Computed values

PBE+D3(BJ) predicts that monoclinic HfSeTe (P2/m) has a volume of the conventional unit cell of 159.8 Å³ and a number of formula units Z of 2. PBEsol gives alpha-tungsten(VI) oxide (P4/nmm) a volume of the conventional unit cell of 111.5 Å³ and a number of atoms in the cell of 8. r²SCAN gives YRh2 (Fd-3m) a volume of the conventional unit cell of 421.7 Å³ and a number of atoms in the cell of 24. PBE gives orthorhombic MgK<sub>2</sub>Te<sub>2</sub> (Ibam) a volume of the conventional unit cell of 774.8 Å³ and a number of atoms in the cell of 20.